Crystal  Space group  System  Theory  Remark  Result
ordered ZnSe0.6Te0.4  #160  -  DFT (PBEsol)  -  minimum optical phonon frequency ω_min at the Γ point (imaginary modes negative) 32.63 cm-1
HfZrO4  Pc  Mg on Hf's site next to Mg on Hf's site, an ordered alloy  hybrid DFT (HSE06)  the host may rearrange around Mg_Hf–Mg_Hf(0); the host may rearrange around Mg_Hf–Mg_Hf(-2)  E(2-/0) - E_VBM 1.35 eV; E_CBM - E(2-/0) 4.24 eV
LiGaSi  F-43m  -  DFT (r2SCAN)  -  static dielectric constant κ 19.8
indium trifluoride  #167  -  r2SCAN + SOC  -  VB spin splitting 0.00 meV; valence-band spin-splitting constant 0.00 eV Å; energy separation of the spin-split conduction bands 0.00 meV; spin-splitting parameter α of the conduction band 0.00 eV Å
SrCu2O2  I41/amd  Sr on Cu's site, in the growth that favours it most  r2SCAN with HSE06 band edges  further charges may be stable  defect formation energy at the valence band maximum (q = +1) 0.44 eV; defect formation energy at the valence band maximum (q = 0) 3.28 eV; defect formation energy at the valence band maximum (q = -1) 6.08 eV
Zn2Ge2AsP3  C2  Zn vacancy, in the growth that favours it most  r2SCAN with HSE06 band edges  further charges may be stable  defect formation energy at the valence band maximum (q = 0) 2.46 eV; defect formation energy at the valence band maximum (q = -2) 3.28 eV
Ir1 Pt2 Zn1  #65  lattice fixed to that of Pt2NiZn  rSCAN  -  density of states within about 0.2 eV of the Fermi energy 0.616 states/eV per atom; Fermi-surface average of vF 5.847 10⁵ m/s
Co1 Ni1 Rh1 Ru1  #35  -  hybrid DFT (HSE06)  doubtful: the cell isn't fully relaxed  average volume per atom 13.3 Å³/atom
CaBeB2O5  P21/c  -  DFT (r2SCAN)  -  ΔEf -2.95 eV per atom
Ba4 La1 O12 Ta3  #229  -  DFT (r2SCAN)  -  CIE L* 24; a* -3; b* coordinate in CIELAB colour space -19; metric chroma C*ab 19
iron thiophosphate  #12  -  r2SCAN+rVV10  -  elastic stiffness C46 -0.6 GPa
Al2 Ti2 W1  #12  (001) biaxial strain, ε = -2.4%  DFT (PBEsol)  -  calculated bandgap energy 0.00 eV
HfGe2  Cmcm  -  DFT (r2SCAN)  -  direction-averaged coefficient of linear thermal expansion (CLTE) at 300 K 10.3 ppm/°C; mean coefficient of linear thermal expansion from 300 to 1000 K 10.7 ppm/°C; mean linear CTE at 300 K (full QHA) 10.9 ppm/°C; electronic contribution to the thermal expansion coefficient 0.1 ppm/°C; mode-averaged Grüneisen parameter ⟨γ⟩ at T = 300 K 1.64; thermal pressure slope αV·KT at 300 K 3.6 MPa/K
Cl5 Fr2 Mo1 O1  #107  -  r2SCAN+U+rVV10  -  ΔEf -1.79 eV per atom
Be3 La1 P3  #62  -  DFT (r2SCAN)  -  elastic stiffness C11 179 GPa; elastic stiffness C12 29.2 GPa; elastic stiffness C13 39.4 GPa; elastic stiffness C22 213 GPa; elastic stiffness C23 58.5 GPa; elastic stiffness C33 156 GPa
ordered Hf0.5Ti0.5Te2  #10  -  rVV10  -  average volume per atom 29.7 Å³/atom